DFT results

monoclinic PaTiCl6 [C2/m] by r2SCAN+U+rVV10 → electron affinity EEA of the free-standing monolayer 4.17 eV, M_tot (monolayer) 3 μB per formula unit, geometric thickness of one layer (without vdW radii) 3.59 Å, bulk layer spacing d 5.50 Å, shortest interlayer contact 3.69 Å